Simulation summary

[PBEsol] CaY3Te4 in Pm-3m, wavelength: 555, thickness: 200: minimum ħω_p over polarizations = 5.02 eV, second-largest principal plasma energy ħω_p as a fraction of the largest = 1, spectral reflectance at 555 nm = 15 %, Q_LSP (−ε′/ε″) at 555 nm = 0.00, CIELAB L* = 46, red–green coordinate a* = 2